1. Ir3 Ru1 Si4 Y2 (#115): r2SCAN bare Drude plasma energy 4.20 eV, smallest principal value of unscreened ħω_p 2.18 eV, lowest volume plasmon energy Ep 19.92 eV, αs (opaque sample) 44 %, VLT (10 nm film) 30 %, hyperbolic bandwidth 0.00 eV